Simulation summary

DFT (LDA) predicts that monoclinic Co3Ni2Si10 (cobalt nickel silicide) [C2/m] has a volume of the conventional unit cell (30 atoms) of 369.1 Å³ and a volume per atom of 12.30 Å³. MACE-MPA-0 (machine-learned potential) gives Mg2WGeO6 [R3] a volume of the conventional unit cell (hexagonal axes) of 351.0 Å³ and a number of formula units Z of 3. DFT (PBEsol) predicts that cubic NaCu4Sb (sodium copper antimonide) [F-43m] has a volume of the conventional unit cell (Z = 4) of 349.7 Å³. DFT (PBE) gives orthorhombic In2GaSb3 (indium gallium antimonide) [Imm2] a volume of the conventional unit cell of 416.6 Å³ and a number of formula units Z of 2. r2SCAN+rVV10 predicts that orthorhombic ZrGeF6 [Cmme] has a volume of the conventional unit cell of 423.0 Å³ and a number of formula units Z of 4. DFT (r2SCAN) gives trigonal Pb2GeSi9 [P3m1] a volume of the conventional unit cell (12 atoms) of 276.8 Å³. MACE-MPA-0 (machine-learned potential) gives trigonal Au4In3Sb3 (gold indium antimonide) [P3m1] a volume of the conventional unit cell (10 atoms) of 251.0 Å³. DFT (PBE) predicts that InN [F-43m] has a volume of the conventional unit cell of 128.9 Å³ and a number of atoms in the cell of 8. DFT (PBE) predicts that tetragonal Ba3HfZr2O9 (barium hafnium zirconium oxide) [P4/mmm] has a volume of the conventional unit cell of 226.2 Å³ and a number of atoms in the cell of 15. DFT (r2SCAN) predicts that rhombohedral NaYS2 (sodium yttrium sulfide) [R-3m] has a volume of the conventional unit cell (hexagonal axes) of 271.1 Å³ and a number of atoms in the cell of 12. DFT (r2SCAN) predicts that In6AlGaP8 [Amm2] has a volume of the conventional unit cell of 776.2 Å³ and a number of formula units Z of 2. PET-OMat-S (machine-learned potential) predicts that Co9Pd [Amm2] has a volume of the conventional unit cell of 226.4 Å³, a number of formula units Z of 2 and a volume per atom of 11.32 Å³. PET-OMat-S (machine-learned potential) gives rhombohedral KAsO3 [R-3] a volume of the conventional unit cell (hexagonal axes) of 415.4 Å³ and a number of formula units Z of 6. DFT (PBEsol) gives NaBTiO4 [I-4] a volume of the conventional unit cell of 178.3 Å³ and a number of formula units Z of 2. PET-OMat-S (machine-learned potential) predicts that orthorhombic CrMn2Se3 (chromium manganese selenide) [Immm] has a volume of the conventional unit cell (12 atoms) of 233.2 Å³ and a volume per atom of 19.43 Å³. EAM (force field) gives orthorhombic intermetallic CoPt2Ni [Pmmm] a volume of the conventional unit cell (Z = 1) of 51.01 Å³ and a volume per atom of 12.75 Å³. WC predicts that trigonal Sn2Hf4CN [P-3m1] has a volume of the conventional unit cell of 134.2 Å³, a number of formula units Z of 1 and a volume per atom of 16.77 Å³. DFT (r2SCAN) gives hexagonal ZrTiAs2 (zirconium titanium arsenide) [P-6m2] a volume of the conventional unit cell of 151.0 Å³ and a number of formula units Z of 2. DFT (r2SCAN) predicts that rhombohedral intermetallic Li4BaBi2 [R-3m] has a volume of the conventional unit cell (hexagonal axes) of 547.5 Å³ and a number of formula units Z of 3. PBE+D3 predicts that Sb2Te3 [R-3m] has a volume of the conventional unit cell (hexagonal axes) of 492.6 Å³ and a number of formula units Z of 3. DFT (PBE) predicts that trigonal Al5GaSb6 (aluminum gallium antimonide) [P31m] has a volume of the conventional unit cell (Z = 1) of 361.2 Å³. DFT (PBE) predicts that tetragonal CaLi2GeO4 [I-42m] has a volume of the conventional unit cell (16 atoms) of 180.8 Å³. AM05 gives tetragonal ScAg2BSe4 [I-4] a volume of the conventional unit cell of 362.6 Å³ and a number of formula units Z of 2. r2SCAN+D3(BJ) gives ScAs3Te6 [R3m] a volume of the conventional unit cell (hexagonal axes, 30 atoms) of 851.1 Å³ and a volume per atom of 28.37 Å³. hybrid DFT (HSE06) predicts that cubic intermetallic Rh2CuPb [Fm-3m] has a volume of the conventional unit cell (Z = 4) of 243.7 Å³ and a volume per atom of 15.23 Å³. r2SCAN+D4 gives GeAs2Se4 [R-3m] a volume of the conventional unit cell (hexagonal axes, Z = 3) of 478.2 Å³. DFT (PBEsol) gives rhombohedral intermetallic LiDy4MnCd2 [R-3m] a volume of the conventional unit cell (hexagonal axes) of 585.1 Å³ and a number of atoms in the cell of 24. DFT (r2SCAN) gives orthorhombic DyNiGe2 (dysprosium nickel germanide) [Immm] a volume of the conventional unit cell of 555.5 Å³ and a number of formula units Z of 8. DFT (PBEsol) gives orthorhombic TaB2 (tantalum boride) [Pmmn] a volume of the conventional unit cell of 61.79 Å³ and a number of formula units Z of 2. r2SCAN+rVV10 gives half-Heusler ZnLiAs a volume of the conventional unit cell (12 atoms) of 203.5 Å³. r2SCAN+rVV10 gives monoclinic Ag3BiF6 (silver bismuth fluoride) [P21/c] a volume of the conventional unit cell (Z = 2) of 306.8 Å³. revTPSS predicts that cubic PtGe (platinum germanide) [F-43m] has a volume of the conventional unit cell (8 atoms) of 171.8 Å³.